Calculated properties

PBE+U run on NaEu2AlP2 [Ibam, No. 72] finished: total magnetic moment = 0.00 μB per formula unit